[r2SCAN+rVV10] ordered CdTe0.75Se0.25 in #25, (010) slab, CdSe termination above CdTe and, on the other side, CdTe termination above CdTe and CdTe: mean surface energy = 0.41 J/m², mean tensile surface stress averaged over directions = 0.2 N/m
[r²SCAN] Rh5IrS8 in F-43m: states at Fermi level with spin-orbit coupling = 0.47 per eV per atom, cohesive energy with spin-orbit coupling = 4.52 eV/atom
[r2SCAN shifted to the HSE06 gap] AgTeO3 in #11: refractive index at long wavelengths = 2.16, electronic permittivity = 4.68, refractive index at 589 nm = 2.25, birefringence at long wavelengths = 0.073, birefringence at 589 nm = 0.097, Abbe number = 15
[r²SCAN] Sr3Ir2O9 in #167: largest spin moment within a sphere = 0.93 μB, best other order less best altermagnet = -58 meV per magnetic atom
[r²SCAN] LiWSbO6 in #60, (110) slab, LiO termination above O, from the bulk band edges: surface electron affinity = 4.58 eV
[r²SCAN] BaAl4 in #139: elastic constant (C11) = 98.2 GPa, elastic constant (C12) = 25.5 GPa, elastic constant (C13) = 32.3 GPa, elastic constant (C33) = 115 GPa, elastic constant (C44) = 35.7 GPa, elastic constant (C66) = 40.7 GPa
[r2SCAN+rVV10] Ru2CoCu in R-3m (remark: doubtful: it includes the strain energy of another functional's geometry): formation energy = 0.25 eV per atom
[r²SCAN] Zr6BAs2 in P-62m: states at the Fermi level per eV per atom of its element (Zr 4d) = 0.32, states at the Fermi level per eV per atom of its element (B 2p) = 0.036, states at the Fermi level per eV per atom of its element (As 4s) = 0.001, states at the Fermi level per eV per atom of its element (As 4p) = 0.034
[HSE06+BSE] Na2TlInF6 in #146, shear strain of +4.5% between the [0001] and [11-20] directions: binding energy of the lowest direct exciton = 1.288 eV, energy of the lowest bright exciton = 4.179 eV, refractive index at 589 nm with excitons = 1.742
[HSE] lenaite (silver iron disulfide), (101) slab, S termination above Fe, from the bulk band edges: surface ionization energy = 6.86 eV
[GGA-PBEsol] Sc2Cr2CSi2 in C2/m: volume = 13.9 Å³ per atom
[r2SCAN+rVV10] Na3GdI3Br3 in R3: quadrupole coupling size (I) = 215 MHz, highest NQR line (I) = 58.8 MHz, field gradient Vzz (Br) = 8.62 ×10²¹ V/m², field gradient's asymmetry (Br) = 0.94, quadrupole coupling size (Br) = 64.3 MHz, highest NQR line (Br) = 36.6 MHz